{"formula": "Li2S (111) grown on Si (111), lattice match 2", "xc": "r2SCAN+rVV10", "shortest distance across [Å]": 2.23}
{"formula": "P63/mmc AgAlO2(11-20) on Pnna BiTaO4(100)", "xc": "r2SCAN+rVV10", "shortest distance across [Å]": 1.84}
{"formula": "P-62m TaN(11-20) on I-4m2 KGa3(112)", "xc": "r2SCAN+rVV10", "shortest distance across [Å]": 1.91}
{"formula": "TiO2 (112) (I41/amd) grown on Cu3VS4 (100)", "xc": "r2SCAN+rVV10", "shortest distance across [Å]": 1.87}